DFT results

| Formula | Space group | System | Theory | Remark | Result |
|---|---|---|---|---|---|
| hexagonal BaSrNi2O6 | P-6m2, hexagonal | - | r2SCAN+U | - | n-type DOS effective mass 5.9 m_e; conduction band effective density of states Nc at 300 K 3.6e+20 cm^-3; energy separation between the two lowest conduction bands 0.04 eV; hole effective mass 4.4 m_e; mdh* 6.6 m_e; 300 K effective density of valence-band states NV 4.2e+20 cm^-3 |
| non-crystalline hafnium titanium lanthanum oxide (Hf0.74Ti0.14La0.12O1.94) | - | - | r2SCAN+rVV10 | a learned potential made the glass; this method failed its lab check; its conductivities tend to be low | Allen-Feldman thermal conductivity at 600 K 0.949 W m-1 K-1 |
| trigonal SiBi4Se7 | P-3m1, trigonal | -1.5% equibiaxial strain in (0001) | rVV10 | - | atomic volume 28.1 Å^3/atom |
| tetragonal SrPt2SnSi | P4/nmm, tetragonal | - | r²SCAN | - | crystallographic density Dx 10.1 g/cm³ |